- Sn3GeO8 in C222: SevenNet-l3i5+D3(BJ) (machine-learned potential) unit cell volume 315.0 Å³, number of atoms in the cell 24
- IrBi3 in Im-3: PET-OMat-S (machine-learned potential) unit cell volume 947.5 Å³, number of atoms in the cell 32
- Mg2HgZn2O5 in R3m: MACE-MPA-0 (machine-learned potential) unit cell volume (hexagonal axes) 400.4 Å³, number of formula units Z 3, volume per atom 13.35 Å³
- MgTaNb in P4/nmm: r2SCAN unit cell volume 116.8 Å³, number of formula units Z 2
- Ca2Zr3O8 in P-1: HSE06 unit cell volume 348.7 Å³, number of formula units Z 2
- ordered CaAuAs0.25P0.75 in Fmm2: r2SCAN+SOC unit cell volume (48 atoms) 1023 Å³
- rock salt ScS: SevenNet-0 (machine-learned potential) unit cell volume (Z = 4) 142.5 Å³
- Ba5Pt3 in C2/m: r2SCAN unit cell volume (Z = 4) 1128 Å³
- ordered Na3Ba0.5Ca1.5NbP4 in P-3m1: HSE06 unit cell volume (20 atoms) 491.8 Å³
- Al5N3P2 in R3m: HSE06 unit cell volume (hexagonal axes) 417.7 Å³, number of atoms in the cell 30
- C10Cl8 in P2_1/c: r2SCAN+D3(BJ) unit cell volume (36 atoms) 650.7 Å³, volume per atom 18.07 Å³
- AgAl3 in P-6m2: PBEsol unit cell volume 65.28 Å³, number of atoms in the cell 4